Simulation summary

Task: estimate the DFT (PBE) result for Li2Ag2Sn2Sb3As (Fmm2).
Answer: unit cell volume (40 atoms) 1088 Å³

Task: estimate the r2SCAN meta-GGA result for Ni8B3C (P422).
Answer: unit cell volume (12 atoms) 102.0 Å³ and volume per atom 8.501 Å³

Q: What does r2SCAN meta-GGA give for Ba2PdPtGe6 (Amm2)?
A: The volume of the conventional unit cell is 435.1 Å³ and the number of formula units Z is 2.

Task: estimate the PET-MAD-S 1.6 (machine-learned potential) result for β-quartz GeO2.
Answer: conventional cell volume 147.6 Å³ and number of formula units Z 3

Q: What does r2SCAN+D3(BJ) give for MgLi2I4 (Cmmm)?
A: The volume of the unit cell (14 atoms) is 418.4 Å³.

Task: estimate the mBEEF result for PtRaBr5Cl (Cm).
Answer: unit-cell volume 536.5 Å³ and number of formula units Z 2

Q: What does r2SCAN meta-GGA give for Pd14MnZr (P4/mmm)?
A: The unit cell volume is 243.4 Å³ and the number of atoms in the cell is 16.

Q: What does r2SCAN meta-GGA give for Sn12As2P7 (P-3m1)?
A: The unit cell volume is 497.5 Å³ and the number of formula units Z is 1.

Q: What does HSE06 hybrid DFT give for Rh6Ru2Cr (C2/m)?
A: The volume of the conventional unit cell (18 atoms) is 237.5 Å³.

Q: What does r2SCAN meta-GGA give for PbNa (P4/mmm)?
A: The conventional cell volume (Z = 1) is 55.64 Å³.

Q: What does r2SCAN meta-GGA give for TaKRb2Se4 (Cmc2_1)?
A: The volume of the conventional unit cell (32 atoms) is 1130 Å³.

Q: What does r2SCAN meta-GGA give for Ru3Sr5 (P-3)?
A: The unit cell volume (32 atoms) is 1421 Å³.

Q: What does rigid-ion Morse (force field) give for Zn2SrBaO4 (Pmn2_1)?
A: The unit cell volume (16 atoms) is 235.6 Å³.

Task: estimate the MACE-MPA-0 (machine-learned potential) result for MgGaZn2 (C2/m).
Answer: cell volume (8 atoms) 140.1 Å³

Task: estimate the r2SCAN+D4 result for BiCl3 (P2_1/c).
Answer: conventional cell volume (Z = 4) 420.8 Å³

Q: What does r2SCAN meta-GGA give for CdMg2S3 (Cc)?
A: The conventional cell volume is 564.6 Å³, the number of formula units Z is 4 and the volume per atom is 23.52 Å³.